Simulation summary

strontium bismuth oxide (Sr5Bi2O2) (#123) | HSE06 with spin–orbit coupling | intrinsic S at 600 K -20 μV K⁻¹ | intrinsic S at 900 K -23 μV K⁻¹
Tl3SbS3 (R3m) | HSE06 with spin–orbit coupling | intrinsic S at 900 K -344 μV K⁻¹
CuSi2P3 (#44) | HSE06 with spin–orbit coupling | intrinsic S at room temperature -83 μV K⁻¹ | intrinsic S at 600 K -49 μV K⁻¹ | intrinsic S at 900 K -49 μV K⁻¹
FeSi4P4 (#1) | HSE06 with spin–orbit coupling | thermopower S (undoped, best-conducting direction, 900 K) -359 μV K⁻¹ | S (undoped, second-best conducting axis, 900 K) -564 μV K⁻¹ | intrinsic Seebeck coefficient along the least conductive principal axis at 900 K -136 μV K⁻¹
silver bismuth scandium sulfide (Ag2BiScS4) (#10) | r²SCAN with spin–orbit coupling (remark: The undoped crystal's own electrons and holes change the coefficient by 10 μV/K or more up to 10¹⁸ per cm³ at 900 K, and the second set's often at heavier doping and lower temperature too. Those values hang on the gap, and on giving electrons and holes the same relaxation time. r2SCAN usually makes a gap too narrow. HSE06 gives these bands a gap of 1.15 eV) | intrinsic S at 600 K 204 μV K⁻¹ | intrinsic S at 900 K 191 μV K⁻¹
Ag2SnTeS2 (#44) | r²SCAN with spin–orbit coupling (remark: The undoped crystal's own electrons and holes change the coefficient by 10 μV/K or more up to 10¹⁹ per cm³ at 600 K and up to 10¹⁹ at 900 K, and the second set's often at heavier doping and lower temperature too. Those values, of which some even have their sign reversed, hang on the gap, and on giving electrons and holes the same relaxation time. r2SCAN usually makes a gap too narrow. HSE06 gives these bands a gap of 0.94 eV) | intrinsic S at room temperature -353 μV K⁻¹ | intrinsic S at 600 K -187 μV K⁻¹ | intrinsic S at 900 K -137 μV K⁻¹
silver tin vanadium oxide (AgSnVO5) (#15) | r²SCAN with spin–orbit coupling (remark: The undoped crystal's own electrons and holes change the coefficient by 10 μV/K or more up to 10¹⁸ per cm³ at 900 K, and the second set's often at heavier doping and lower temperature too. Those values hang on the gap, and on giving electrons and holes the same relaxation time. r2SCAN usually makes a gap too narrow. HSE06 gives these bands a gap of 2.76 eV; The holes are so heavy that they may hop rather than move in bands, which the calculation assumes) | thermopower S (undoped, best-conducting direction, 900 K) -704 μV K⁻¹ | S (undoped, second-best conducting axis, 900 K) -882 μV K⁻¹ | intrinsic Seebeck coefficient along the least conductive principal axis at 900 K -700 μV K⁻¹
copper tantalum fluoride (CuTaF6) (#148) | r²SCAN with spin–orbit coupling (remark: The undoped crystal's own electrons and holes change the coefficient by 10 μV/K or more up to 10¹⁹ per cm³ at 900 K, and the second set's often at heavier doping and lower temperature too. Those values hang on the gap, and on giving electrons and holes the same relaxation time. r2SCAN usually makes a gap too narrow. HSE06 gives these bands a gap of 2.69 eV; The holes are so heavy that they may hop rather than move in bands, which the calculation assumes) | intrinsic S at 600 K 328 μV K⁻¹ | intrinsic S at 900 K 228 μV K⁻¹
marcasite-type RuTe2 | r²SCAN with spin–orbit coupling (remark: The undoped crystal's own electrons and holes change the coefficient by 10 μV/K or more up to 10¹⁸ per cm³ at 600 K and up to 10¹⁹ at 900 K, and the second set's often at heavier doping and lower temperature too. Those values hang on the gap, and on giving electrons and holes the same relaxation time. r2SCAN usually makes a gap too narrow. HSE06 gives these bands a gap of 0.97 eV) | intrinsic Scc(300 K) 387 μV K⁻¹ | intrinsic Scc(600 K) 171 μV K⁻¹ | intrinsic Scc(900 K) 78 μV K⁻¹
palladium bismuth sulfide (Pd3Bi2S2) (#12) | r²SCAN with spin–orbit coupling (remark: The undoped crystal's own electrons and holes change the coefficient by 10 μV/K or more up to 10²¹ per cm³ at 300 K, up to 10²¹ at 600 K and up to 10²¹ at 900 K, and the second set's often at heavier doping and lower temperature too. Those values, of which some even have their sign reversed, hang on the overlap, and on giving electrons and holes the same relaxation time. r2SCAN can close a real gap. HSE06 gives these bands no gap) | intrinsic Seebeck coefficient along the least conductive principal axis at room temperature -5 μV K⁻¹ | intrinsic Seebeck coefficient along the least conductive principal axis at 600 K -8 μV K⁻¹ | intrinsic Seebeck coefficient along the least conductive principal axis at 900 K -9 μV K⁻¹
TiAsTe (#71) | r²SCAN with spin–orbit coupling (remark: The undoped crystal's own electrons and holes change the coefficient by 10 μV/K or more up to 10²¹ per cm³ at 300 K, up to 10²¹ at 600 K and up to 10²¹ at 900 K, and the second set's often at heavier doping and lower temperature too. Those values, of which some even have their sign reversed, hang on the overlap, and on giving electrons and holes the same relaxation time. r2SCAN can close a real gap. HSE06 gives these bands no gap) | intrinsic Scc(300 K) 22 μV K⁻¹ | intrinsic Scc(600 K) 28 μV K⁻¹ | intrinsic Scc(900 K) 28 μV K⁻¹
BaSe2S (P-421m) | HSE06 with spin–orbit coupling | intrinsic S at 900 K -609 μV K⁻¹